Computed values

RuMo2S4 [P-1] was studied in r2SCAN meta-GGA, where its m_e* equals 0.62 m₀. Fm-3m Ac(110) on C2/c PaCl5(110) was studied in r²SCAN+rVV10 with HSE06 band edges (remark: this method failed a lab check: a barrier's change between two metals on one substrate), where its n-type Schottky barrier equals 0.43 eV and its p-type Schottky barrier equals 3.07 eV. Within HSE06 fit to orders, Monte Carlo, BaCuO2 [Cmcm] (transition: Néel) is found to have a Néel temperature T_N from a fit to HSE06 energies of magnetic orderings of 2 K. AlBN2 [Pmc2_1] (at 2 GPa) was studied in HSE06+BSE, where its electron–hole binding energy of the lowest direct excitonic state equals 0.392 eV, its lowest bright exciton energy equals 5.737 eV and its index of refraction at 589 nm (excitons included) equals 2.199. ordered Hf0.75Zr0.25Co [R-3m] was studied in r2SCAN meta-GGA, where its modulus of rigidity equals 80.6 GPa, its Young's modulus equals 204 GPa, its Poisson ratio equals 0.27, its crystal density equals 11.1 g/cc, its bulk modulus of elasticity equals 147 GPa and its universal elastic anisotropy index equals 0.01. SnV4O12 [C2] was studied in r2SCAN meta-GGA, where its energy of the self-trapped electron level below the conduction band edge equals 1.19 eV and its self-trapping energy of the electron polaron equals 0.46 eV. LaMoN3 [Ama2] was studied in DFT (PBEsol), where its median optical transition energy E_med equals 4.493 eV. Interstitial H in ordered Mg0.25Zn0.75Se [I-42m] (at the chemical potential limit most favorable to the defect) was studied in r²SCAN with HSE06 band edges, where its energy of formation for net charge +1 with the electron chemical potential at the VBM equals 0.61 eV and its energy of formation for net charge -1 with the electron chemical potential at the VBM equals 4.00 eV. Within r2SCAN meta-GGA, substitutional Co on the Ga site (Co_Ga) in non-crystalline In0.1429Ga0.1429Zn0.1429O0.5714 (mean over sites, Fermi level at the valence band's top, against fcc Co and α-Ga) (remark: the same calculation in HSE06 failed its lab check; a learned potential made the glass) is found to have an E_form for charge state +1 of 1.93 eV, an E_form for charge state 0 of 2.39 eV and an E_form for charge state -1 of 4.15 eV. 1T-ZrS2 [P-3m1] was studied in r²SCAN and r²SCAN+rVV10, where its highest infrared-active longitudinal optical mode frequency equals 350 cm⁻¹. Within r2SCAN meta-GGA, Nb2MoO6 [P4_2/n] is found to have a max. atomic moment of 1.01 μ_B, a μ_0M_s of 0.00 T and an energy of the lowest non-ferromagnetic order relative to the ferromagnetic state of -36 meV per magnetic atom. The Ta vacancy in Sr3Ta6Si4O26 [P-62m] was studied in DD-RSH-CAM (remark: further charges may be stable), where its (−1/−5) thermodynamic transition level above the valence band edge equals 3.49 eV and its (−1/−5) thermodynamic transition level below the conduction band edge equals 2.88 eV. Within r2SCAN meta-GGA, YAg2BiS4 [P2/m] is found to have a B_0 of 68 GPa. Within r2SCAN meta-GGA, VMnCAs [P-3m1] is found to have an As 4s electron count per atom (filled states) of 1.7, an occupied As 4s band center relative to the Fermi level of -11.85 eV, an As 4p electron count per atom (filled states) of 3.7 and an occupied As 4p band center relative to the Fermi level of -4.21 eV. Ba2SbO2SBr [P2_1/m] was studied in r²SCAN+rVV10 shifted to the HSE06 gap, where its real part of the refractive index at 589 nm with the electric field 31° off the a axis equals 2.01, its refractive index along the b axis at 589 nm equals 2.08 and its n (λ = 589 nm, E at 34° to c) equals 2.22. Within r2SCAN meta-GGA, PtAg6 [R-3m] is found to have a PDOS(E_F) of platinum 5d orbitals per eV per atom of Pt of 0.28 and a PDOS(E_F) of silver 4d orbitals per eV per atom of Ag of 0.040. Ca2MgSnCl8 [P2/m] was studied in r²SCAN+rVV10, where its m_e* equals 1.10 m₀. TaNb4W4 [I4/mmm] was studied in r2SCAN meta-GGA, where its density of states at the Fermi energy equals 0.71 per eV per atom. a film of Rh on BAs(110) was studied in r²SCAN with HSE06 band edges (remark: this method failed a lab check: a barrier's change between two contacts on one III–V crystal; this method failed a lab check: a barrier's change between two nitrides or other such compounds on Si or Ge), where its n-type Schottky barrier equals 1.39 eV and its p-type Schottky barrier equals 0.37 eV. Within r2SCAN meta-GGA, a (0001)-oriented Ir2B3 surface [P6_3/mmc] (outermost layer Ir, subsurface B) is found to have an electron work function of 4.1 eV. Within r2SCAN meta-GGA, WNi6Ir [Fmmm] is found to have an EFG tensor eigenvalue V_zz for W of 5.78 ×10²¹ V/m². Within r²SCAN+U, angelellite (Fe4O3(AsO4)2) [P-1] (at 600 K) is found to have a lattice thermal conductivity κ_L of an individual 100 nm crystallite along the a axis of 2.8 W m⁻¹ K⁻¹, a lattice thermal conductivity along the b axis within a single 100 nm grain of 3.1 W m⁻¹ K⁻¹ and a grain-interior phonon thermal conductivity parallel to c at 100 nm grain size of 2.3 W m⁻¹ K⁻¹. Within r2SCAN meta-GGA, YZnGe [P-6m2] is found to have an average Y Bader charge of 1.68 e, an average Zn Bader charge of -0.46 e and an average Ge Bader charge of -1.22 e. WMo3 [P4/mmm] was studied in r2SCAN meta-GGA, where its EFG tensor eigenvalue V_zz for W equals -1.63 ×10²¹ V/m² and its EFG asymmetry parameter η at the W site equals 0.00. Fr2TlScCl6 [Fm-3m] was studied in PET-MAD-S 1.6+D3(BJ) (machine-learned potential) (remark: without LO-TO splitting), where its highest phonon wavenumber at q = 0 (without LO–TO splitting) equals 295 cm⁻¹. Within r2SCAN meta-GGA, Y2MgTiN [P4/mmm] is found to have a density of states at the Fermi energy of 0.63 per eV per atom. Within r²SCAN+rVV10 shifted to the HSE06 gap, Fr4RhO4 [C2/m] is found to have a refractive index in the long-wavelength limit of 2.08, an optical dielectric constant of 4.34, a refractive index at 589 nm of 2.23, a Δn (long-wavelength limit) of 0.286, a birefringence at 589 nm of 0.403 and a threshold energy for direct absorption of 1 per micrometer of 2.49 eV. Within r2SCAN meta-GGA, the neutral Rb vacancy in Rb2BaCr2O8 [R-3m] (Rb-rich chemical potentials) is found to have a formation energy before relaxation of 6.09 eV and a variation of the total magnetic moment of 1 μ_B. LaRu4P12 [Im-3] was studied in BLYP, where its B_0 equals 134 GPa. Experiment gives it a bulk modulus of 172 GPa (filled skutterudite). orthorhombic ZnGeN2 was studied in r2SCAN meta-GGA, where its m_e* equals 0.21 m₀. Within r²SCAN+rVV10, BaZnGeSe4 [Ama2] is found to have an energy above the convex hull of 0.0 meV atom⁻¹, a cohesive energy of 3.80 eV atom⁻¹ and a crystal density of 4.92 g/cc. Experiment gives it a density of 4.897 g/cm³ (orthorhombic, from X-ray cell). NiAuSe2 [R-3m] was studied in r2SCAN meta-GGA, where its EFG tensor eigenvalue V_zz for Ni equals 2.42 ×10²¹ V/m², its EFG asymmetry parameter η at the Ni site equals 0.00, its absolute value of the nuclear quadrupole coupling constant of nickel equals 9.50 MHz, its highest-frequency Ni NQR line equals 4.75 MHz, its EFG tensor eigenvalue V_zz for Se equals 2.87 ×10²¹ V/m² and its EFG asymmetry parameter η at the Se site equals 0.00.